{"formula": "K3NaAg2SbBi", "sg": "Imm2", "xc": "PET-OMat-S (machine-learned potential)", "unit cell volume (32 atoms) [Å³]": 1098, "volume per atom [Å³]": 34.30}
{"formula": "KI7O18", "sg": "P3", "xc": "r2SCAN+rVV10", "unit cell volume [Å³]": 402.2, "number of formula units Z": 1}
{"formula": "tetragonal ZrO2", "xc": "LDA", "unit cell volume (6 atoms) [Å³]": 64.07, "volume per atom [Å³]": 10.68}
{"formula": "HfZrSeSTe2", "sg": "C2/m", "xc": "r2SCAN+D3(BJ)", "unit cell volume [Å³]": 653.0, "number of atoms in the cell": 24}
{"formula": "Pd4Au2Cu5 intermetallic", "sg": "C2/m", "xc": "r²SCAN", "unit cell volume [Å³]": 306.3, "number of atoms in the cell": 22}
{"formula": "Al4N3P", "sg": "Cm", "xc": "r2SCAN-L", "unit cell volume (16 atoms) [Å³]": 198.8}
{"formula": "face-centered cubic Pd", "xc": "MACE-MPA-0 (machine-learned potential)", "unit cell volume [Å³]": 62.08, "number of atoms in the cell": 4}
{"formula": "ruthenium phosphide (RuP8)", "sg": "C2/m", "xc": "r2SCANh", "unit cell volume (Z = 2) [Å³]": 317.7}
{"formula": "ZnSiO3", "sg": "Ibam", "xc": "MS1", "remark": "doubtful: a label or description may not fit the structure that was computed", "unit cell volume [Å³]": 564.6, "number of formula units Z": 8, "volume per atom [Å³]": 14.12}
{"formula": "SnMg2SiP4", "sg": "I-4", "xc": "r²SCAN", "unit cell volume (16 atoms) [Å³]": 365.0}
{"formula": "LaTaNbIr2 intermetallic", "sg": "I-4m2", "xc": "PET-OMAD-S (machine-learned potential)", "unit cell volume [Å³]": 208.2, "number of formula units Z": 2, "volume per atom [Å³]": 20.82}
{"formula": "magnesium silicide (Mg2Si)", "sg": "P4/nmm", "xc": "LAK", "unit cell volume [Å³]": 117.6, "number of formula units Z": 2}